Computed values

Crystal; Symmetry; Functional; Remark; Result
Co5Al2In; I4/mmm; DFT-HSE06; doubtful; conventional cell volume (Z = 2) 214.2 Å³
Ba2Au2In3; C2/m; DFT-r2SCAN; -; cell volume V (14 atoms) 405.3 Å³
K5NaS3; P-62m; SevenNet-0 (machine-learned potential); -; "unit cell volume 305.3 Å³; number of formula units Z 1; volume per atom 33.92 Å³"
In2ZnSnSe4; I-42m; DFT-PBEsol; -; "conventional cell volume 404.4 Å³; number of atoms in the cell 16"
Tb3Mg11Ru2; P4/mmm; DFT-r2SCAN; -; cell volume V (16 atoms) 362.6 Å³
As14Te13S8; R-3; r2SCAN+rVV10; -; "cell volume (hexagonal axes) 2729 Å³; number of formula units Z 3"
In3PSb2; P3m1; DFT-PBE; -; "volume of the unit cell (Z = 1) 198.1 Å³; volume per atom 33.02 Å³"
diamond cubic Sn; -; DFT-r2SCAN; -; "conventional cell volume 283.4 Å³; number of atoms in the cell 8"
CaNi2B2; I4/mmm; DFT-r2SCAN; -; "unit cell volume 123.2 Å³; number of formula units Z 2"
antiperovskite Sc3InC; Pm-3m; DFT-r2SCAN; -; "unit-cell volume (5 atoms) 93.74 Å³; volume per atom 18.75 Å³"
Ta3Ni2SiC; Fd-3m; DFT-r2SCAN; -; cell volume V (Z = 16) 1439 Å³
klockmannite CuSe; P63/mmc; r2SCAN+rVV10; -; unit cell volume (Z = 6) 235.0 Å³
Al3BN4; Cmc21; PET-OMat-S+D3(BJ) (machine-learned potential); -; "unit cell volume (Z = 4) 292.5 Å³; volume per atom 9.142 Å³"
Pd3Bi2Te2; R-3m; DFT-PBEsol; -; unit-cell volume (hexagonal axes, Z = 3) 466.9 Å³
ScAuGe; F-43m; DFT-r2SCAN; -; cell volume (12 atoms) 242.3 Å³
PbHg2SSe2; P3m1; MS-PBEl; -; "unit cell volume 147.4 Å³; number of atoms in the cell 6"
Cu2Ge4Sb5As; Cm; DFT-r2SCAN; -; "volume of the conventional unit cell 640.2 Å³; number of formula units Z 2; volume per atom 26.67 Å³"
ordered Cd0.75Zn0.25S0.5Te0.5; R3m; DFT-r2SCAN; -; unit cell volume (hexagonal axes, 24 atoms) 683.0 Å³
SrAgF4; I4/mcm; DFT-PBEsol; -; volume of the unit cell (Z = 4) 367.0 Å³
Ge2Si; Imm2; DFT (LDA); -; "volume of the unit cell 251.8 Å³; number of formula units Z 4; volume per atom 20.98 Å³"
UMgGa; P-62m; DFT-r2SCAN; -; "unit cell volume (Z = 3) 207.5 Å³; volume per atom 23.06 Å³"
YAgGa; C2/m; BEEF-vdW; -; "cell volume (Z = 4) 260.6 Å³; volume per atom 21.72 Å³"
Ti8InC4; I4/m; DFT-PBEsol; -; "volume of the conventional unit cell 348.9 Å³; number of atoms in the cell 26; volume per atom 13.42 Å³"
TiPtAl2; Fm-3m; EAM (force field); -; unit cell volume (Z = 4) 265.6 Å³